Calculated properties

Crystal	Symmetry	Theory	Result
YScSe3	C2/m, No. 12	r2SCAN + SOC	SO split-off energy 0.43 eV; valence-band spin splitting 0.00 meV; VB spin-splitting coefficient α 0.00 eV Å; SOC-induced conduction-band spin splitting 0.00 meV; linear spin-splitting coefficient of the conduction band 0.00 eV Å
MgCdZn2Te4	I-42m, No. 121	r2SCAN + SOC	SO split-off energy 0.84 eV; valence-band spin splitting 0.00 meV; SOC-induced conduction-band spin splitting 0.00 meV
BaYAgTe2Se	C2/m, No. 12	r2SCAN + SOC	SO split-off energy 0.66 eV; valence-band spin splitting 0.00 meV; VB spin-splitting coefficient α 0.00 eV Å; SOC-induced conduction-band spin splitting 0.00 meV; linear spin-splitting coefficient of the conduction band 0.00 eV Å
CuIn5Se8	C2	r2SCAN + SOC	SO split-off energy 0.10 eV; valence-band spin splitting 0.00 meV; VB spin-splitting coefficient α 0.08 eV Å; SOC-induced conduction-band spin splitting 0.00 meV; linear spin-splitting coefficient of the conduction band 0.08 eV Å